First-principles data

Calculations on hexagonal Pb1 S2 Ta1 [P63/mmc, No. 194] with r2SCAN+rVV10 yield a ρ of 8.69 g/cm3, a cohesive energy per atom of 5.42 eV/atom and a N(EF) of 0.288 per eV per atom.

With RPA@r2SCAN, we obtain for rhombohedral Co1 H6 Sn1 [R-3, No. 148] a ΔEf of 0.38 eV/atom.

With DFT-r2SCAN, we obtain for CaMg3 [Fm-3m] (remark: metallic, and in good metals electrons carry most of the heat) a carrier thermal conductivity at 300 K according to the Wiedemann–Franz law of 60 W/m·K, a ratio of bulk to shear moduli (K/G) of 1.68, a P-wave velocity VP of 5.66 km/s, a transverse sound velocity of 3.26 km/s, an average acoustic velocity of 3.62 km/s, a Debye temp. of 364 K and a glass limit of κ_lat of 0.77 W/m·K.

Calculations on cubic Al3 Mn1 [Pm-3m, No. 221] (at 12 GPa) with HISS (remark: doubtful; without LO-TO splitting) yield a highest Γ-point phonon frequency of 381 cm-1.